Simulation summary

| Compound | Space group | Case | Method | Remark | Result |
|---|---|---|---|---|---|
| WSe₂ (0001) [P6₃/mmc]/GaN (112̄0) [P6₃mc] interface, lattice match 3 | - | - | r2SCAN+rVV10 | - | work of separation W_sep 0.370 J m⁻²; closest atomic contact across the interface 3.16 Å; potential step due to the interface dipole -0.299 eV |
| LaCuAgSn₂ | I4̄m2 | - | r²SCAN | - | average volume per atom 23 A^3/atom |
| Ca₃Ni₄In₄(211) | I4̄3m | outermost layer NiIn (out of CaNiIn), subsurface 2 Ni | r²SCAN | - | vacuum work function 3.8 eV |
| Ba₂TiSnO₆ | P4/mmm | - | GGA-PBEsol | - | formation energy per atom -2.7 eV atom⁻¹ |
| Ag₃Sn₃Ge₂P₆(111) | I4̄3m | - | r²SCAN | may be polar | surface energy σ 0.8 J m⁻² |
| Ba₄AsBiO | I4mm | - | PET-OMAD-S (machine-learned potential) | - | wavenumber of the lowest-lying optical phonon at the Brillouin zone centre (negative if imaginary) 36.72 cm⁻¹ |
| ScAu₂Sn | Fm3̄m | - | r²SCAN | - | plasma frequency 6.31 eV; root mean square (RMS) electron velocity on the Fermi surface 9.36 ×10⁵ m/s; ρ0λ product 11.7 ×10⁻¹⁶ Ω m² |
| Na2TlAg3Cl6 | C2/m | - | r2SCAN+rVV10 shifted to the HSE06 gap | - | real part of the refractive index for E ∥ b at 589 nm 2.00; refractive index at 589 nm in a direction 39° from the a axis 2.00; refractive index at 589 nm at 51° to the c axis 2.03 |
| ThFePN | P4/nmm | - | HSE | - | theoretical lowest direct bandgap 0.94 eV |
| Cs2YNpSe4 | P2/m | - | r2SCAN+rVV10 | - | b-axis hole mass mh,b 0.33 m_e; effective hole mass parallel to a 18 m_e |
| GeSn₃TeSe₃ | Imma | 42% unlike-species pairs, Imma ordering | r²SCAN | - | theoretical band gap Eg 0.0 eV |
| HgSbP | P3m1 | - | r2SCAN+rVV10 | - | CIE L* 84; a* value -2; b* value -5; C*ab 5 |
| MgZr₂As₂ | P4/mbm | - | HSE03 | - | theoretical band gap Eg 0.0 eV |
| ordered W₀.₅Mo₀.₅Se₂ | P6̄m2 | T/K = 300 | r2SCAN+rVV10 | - | median group velocity vg of the heat carriers in the direction of maximum thermal conductivity 2.4 km/s; median lifetime of heat-carrying phonons along the direction of highest thermal conductivity 43 ps |
| AlAs (110) [F4̄3m]/CuAlSe₂ (110) [I4̄2d] junction | - | - | r2SCAN+rVV10 with HSE06 band edges | - | hole barrier from the film into the substrate 0.26 eV |
| Ga2TeS | R3m | - | HSE06+D3 | - | electron effective mass 0.20 m_e |